First-principles data

formula	space group	theory	remark	result
Y2VCo2	Immm	PET-OMat-S (machine-learned potential)	-	unit-cell volume 183.5 Å³; number of atoms in the cell 10
LaCuIn	P63/mmc	vdW-DF-C09	-	unit-cell volume 137.8 Å³; number of atoms in the cell 6; volume per atom 22.97 Å³
Pb3C2Ge	Cm	DFT (LDA)	-	unit-cell volume (Z = 2) 247.3 Å³
Na2PdH4	I4/mmm	DFT-PBEsol	-	unit-cell volume (14 atoms) 180.9 Å³
CdZn3Se3Te	R3m	vdW-DF3-opt2	-	unit-cell volume (hexagonal axes) 617.2 Å³; number of atoms in the cell 24; volume per atom 25.72 Å³
CuAlSbI	R3m	DFT-HSE06	-	unit-cell volume (hexagonal axes) 349.1 Å³; number of formula units Z 3
K3MoSe4	I-43m	MACE-MPA-0 (machine-learned potential)	-	unit-cell volume (Z = 2) 531.3 Å³
ordered Cd0.5Hg0.5S	R3m	RPBE	-	unit-cell volume (hexagonal axes, 12 atoms) 331.9 Å³; volume per atom 27.66 Å³
NbTe2Cl2	C2/m	optB88-vdW	-	unit-cell volume 564.0 Å³; number of atoms in the cell 20; volume per atom 28.20 Å³
rock-salt scandium nitride	Fm-3m	PET-OMAD-S+D3(BJ) (machine-learned potential)	-	unit-cell volume (8 atoms) 86.69 Å³
CeN	Fm-3m	RPBE	-	unit-cell volume 132.0 Å³; number of atoms in the cell 8; volume per atom 16.50 Å³
NaC2S2	C2/m	DFT-PBEsol	-	unit-cell volume (20 atoms) 397.2 Å³
niobium gallium carbide	R3m	DFT-r2SCAN	-	unit-cell volume (hexagonal axes) 172.7 Å³; number of formula units Z 3
La16NiAu23Al7At	P1	DFT-r2SCAN	-	unit-cell volume (48 atoms) 1166 Å³
TiMoTaO6	P-31c	DFT-r2SCAN	-	unit-cell volume 202.9 Å³; number of formula units Z 2
Pt3Tl2Pb	P6/mmm	DFT-r2SCAN	-	unit-cell volume 133.7 Å³; number of formula units Z 1
NdAlO3	R-3c	r²SCANh	-	unit-cell volume (hexagonal axes, Z = 6) 316.2 Å³
Ce3Sn	Pm-3m	DFT-r2SCAN	-	unit-cell volume (Z = 1) 115.8 Å³; volume per atom 28.94 Å³
CuMgAuO4	Imma	r²SCAN+U	-	unit-cell volume 372.7 Å³; number of formula units Z 4
Ca2Zn3In	Cm	DFT-r2SCAN	-	unit-cell volume 267.2 Å³; number of formula units Z 2
K2AgMnCl6	P21/c	DFT-PBE	-	unit-cell volume (Z = 2) 535.4 Å³
Y3GaN4	P-4m2	DFT (LDA)	-	unit-cell volume (8 atoms) 125.4 Å³
ordered PtGa0.5Al1.5	Immm	r²SCAN+rVV10	-	unit-cell volume 205.3 Å³; number of atoms in the cell 12
Ba2AuZn	Amm2	DFT-r2SCAN	-	unit-cell volume 276.6 Å³; number of atoms in the cell 8
Li5Pd	P-62m	PET-MAD-S 1.6 (machine-learned potential)	-	unit-cell volume 95.82 Å³; number of formula units Z 1; volume per atom 15.97 Å³
Li2Be4Al2B3	I4/mmm	DFT-PBEsol	-	unit-cell volume (22 atoms) 220.0 Å³
Ga2AlBAs4	Pm	PET-OMat-S+D3(BJ) (machine-learned potential)	-	unit-cell volume (Z = 1) 162.9 Å³
PbCdOCl2	P21/c	SevenNet-0 (machine-learned potential)	-	unit-cell volume (20 atoms) 485.7 Å³
C	Fd-3m	DFT-r2SCAN	-	unit-cell volume (8 atoms) 45.21 Å³; volume per atom 5.651 Å³
BaSr2Bi2	P-3m1	DFT-PBEsol	doubtful: two programs disagree under PBEsol	unit-cell volume 212.3 Å³; number of formula units Z 1; volume per atom 42.46 Å³
Sr2SCl2	P-3m1	DFT (LDA)	-	unit-cell volume (Z = 1) 131.0 Å³; volume per atom 26.19 Å³
CeNi2Al3	P6/mmm	DFT-r2SCAN	-	unit-cell volume (6 atoms) 96.04 Å³